Computed values

Formula  Symmetry  System  Functional  Result
tetragonal CdZnTe2(112) [zincblende (110)] with a cubic ZnTe(110) overlayer  -  -  r2SCAN+rVV10  interface separation energy 0.830 J m⁻²; minimum distance across the interface d_min 2.64 Å; interface dipole Δ 0.0178 eV
La2GaN3  C2/c  at a temperature of 600 K  r2SCAN  frequency at which the normalised accumulated lattice thermal conductivity for 100 nm crystallites reaches 50% 60 1/cm; frequency at which the normalised accumulated lattice thermal conductivity for 100 nm crystallites reaches 90% 327 1/cm
Nb2PtSn  P4/mmm  -  r2SCAN  electric field gradient Vzz at Nb -5.19 ×10²¹ V/m²; Nb NQCC (absolute value) 40.2 MHz; maximum niobium nuclear quadrupole resonance (NQR) frequency 6.66 MHz; electric field gradient Vzz at Sn -13.3 ×10²¹ V/m²; Sn-site field-gradient asymmetry parameter 0.00
Ca3As2  P-3m1  (10-10) facet, top layer half a plane of Ca, then CaAs, from the bulk band edges  HSE06  surface electron affinity 1.57 eV
Ca2TiVO6  P2_1/m  -  r2SCAN+U  electric field gradient Vzz at Ti 2.66 ×10²¹ V/m²; Ti-site field-gradient asymmetry parameter 0.44; Ti NQCC (absolute value) 15.9 MHz; maximum titanium nuclear quadrupole resonance (NQR) frequency 3.33 MHz; electric field gradient Vzz at V 7.18 ×10²¹ V/m²; V-site field-gradient asymmetry parameter 0.38
Sn6As2Te3Se  C2/m  -  r2SCAN+rVV10  absorptive part of the interband relative permittivity at 0.5 eV 43; absorptive part of the interband relative permittivity at 0.75 eV 11; absorptive part of the interband relative permittivity at 1 eV 8.2; absorptive part of the interband relative permittivity at 1.25 eV 25; absorptive part of the interband relative permittivity at 1.5 eV 64; absorptive part of the interband relative permittivity at 2 eV 45
ZrNi8Au3  R3m  -  r2SCAN  NN Ni–Ni separation 2.38 Å; Ni–Au nearest-neighbor distance 2.78 Å; Zr–Ni nearest-neighbor distance 2.80 Å
La2Se2S  Cmc21  -  r2SCAN+rVV10 and r2SCAN  maximum longitudinal piezoelectric stress coefficient 0.37 C/m2; piezoelectric coefficient d33 maximized over crystal orientation 11.7 pC/N; largest piezoelectric shear constant d 16.2 pC/N; hydrostatic piezoelectric strain coefficient (magnitude) 1.6 pC/N; longitudinal g_max 65.9 mV m/N; largest squared electromechanical coupling coefficient for thickness vibration 1.0 %
CdHgZnSe3  Imm2  -  r2SCAN  lowest zone-center optical phonon frequency (negative if imaginary) 23.92 1/cm
La6CoBi2  Amm2  -  r2SCAN+rVV10  plasma frequency 1.45 eV; rms Fermi velocity ⟨v_F²⟩^(1/2) 2.06 ×10⁵ m/s; ρλ 52.1 ×10⁻¹⁶ Ω m²; min. plasma freq. 1.17 eV; largest intraband plasma frequency 1.64 eV; product of resistivity and electron mean free path along the most favourable axis 43.2 ×10⁻¹⁶ Ω m²
Ca3Ge4  P6_3/m  P at the Ge position, 2d site at (2/3, 1/3, 0.25)  r2SCAN with HSE06 band edges  unpaired electron number in the q = +1 state 0.00; unpaired electron number in the q = 0 state 1
Sr3GdRhO6  R-3c  -  r2SCAN  ΔE_hull 0.0 meV atom⁻¹; cohesive energy of the solid 5.68 eV/atom; density ρ 6.51 g/cc